film of ZnGeP2 (110) [I-42d] on GaSb (110) [F-43m]
functional: r²SCAN+rVV10
work per unit area to separate the interface into two free surfaces: 0.903 J m-2
shortest film–substrate distance: 2.42 angstrom
interface dipole: 0.476 eV

film of LiPb (01-12) [R-3m] on Ti3InN (110) [Pm-3m]
functional: r²SCAN+rVV10
work per unit area to separate the interface into two free surfaces: 2.42 J m-2
shortest film–substrate distance: 2.89 angstrom
Φ(LiPb) − Φ(Ti3InN): 0.19 eV